Simulation summary

[r2SCAN+rVV10 with HSE06 band edges] 4H SiC (10-10)/cubic Xe (100) stack: valence offset (film less substrate) = 1.94 eV, conduction offset (film less substrate) = -1.88 eV
[r2SCAN+rVV10 with HSE06 band edges] Pm-3m TlBr(100) on Pm-3m SrTiO3(100), fit 2: valence offset (film less substrate) = 1.97 eV, conduction offset (film less substrate) = 0.481 eV
[r2SCAN+rVV10 with HSE06 band edges] hexagonal CaAgP (10-10)/orthorhombic MoO3 (100) stack: valence offset (film less substrate) = 3.29 eV, conduction offset (film less substrate) = 0.23 eV
[r2SCAN+rVV10 with HSE06 band edges] monoclinic XeF4 (100)/hexagonal BN (0001) stack: valence offset (film less substrate) = -3.04 eV, conduction offset (film less substrate) = -3.91 eV
[r2SCAN+rVV10 with HSE06 band edges] R3m MoS2(0001) on R-3m GeSb2Te4(0001): valence offset (film less substrate) = -0.959 eV
[r2SCAN+rVV10 with HSE06 band edges] orthorhombic Mg2SiO4 (101)/tetragonal Pb2ZrTiO6 (110) [perovskite (100)] stack: valence offset (film less substrate) = -1.41 eV
[r2SCAN+rVV10 with HSE06 band edges] tetragonal Rb2CaH4 (001)/orthorhombic Sr2Sn (001) stack: valence offset (film less substrate) = -3.09 eV, conduction offset (film less substrate) = 0.813 eV
[r2SCAN+rVV10 with HSE06 band edges] tetragonal Rb2HgO2 (001)/cubic CuI (110) stack: valence offset (film less substrate) = 1.17 eV, conduction offset (film less substrate) = 2.01 eV
[r2SCAN+rVV10 with HSE06 band edges] P63/mmc MoSe2(0001) on P42/mnm GeO2(100): valence offset (film less substrate) = 3.74 eV, conduction offset (film less substrate) = 1.39 eV
[r2SCAN+rVV10 with HSE06 band edges] hexagonal Na3P (0001)/orthorhombic SrCO3 (100) stack: valence offset (film less substrate) = 3.36 eV, conduction offset (film less substrate) = -1.88 eV
[r2SCAN+rVV10 with HSE06 band edges] rhombohedral Al2O3 (01-12)/orthorhombic LiB3O5 (100) stack: valence offset (film less substrate) = 0.246 eV, conduction offset (film less substrate) = 0.0235 eV
[r2SCAN+rVV10 with HSE06 band edges] tetragonal BaO2 (110)/rhombohedral MgB9N (10-11) stack: valence offset (film less substrate) = -0.71 eV, conduction offset (film less substrate) = 0.79 eV